{"formula": "palladium antimonide (PdSb)", "sg": "F-43m", "xc": "DFT (PBE)", "unit cell volume [Å³]": 217.1, "number of formula units Z": 4}
{"formula": "barium palladium antimonide (BaPd3Sb)", "sg": "Imma", "xc": "r2SCAN meta-GGA", "cell volume (Z = 4) [Å³]": 481.0}
{"formula": "La-Pd-Ga compound LaPd2Ga3", "sg": "P6/mmm", "xc": "OFR2", "unit cell volume [Å³]": 107.3, "number of formula units Z": 1, "volume per atom [Å³]": 17.89}
{"formula": "Ti-Ga-Al compound Ti3Ga3Al2", "sg": "Pmmm", "xc": "DFT-LDA", "unit-cell volume (8 atoms) [Å³]": 119.0}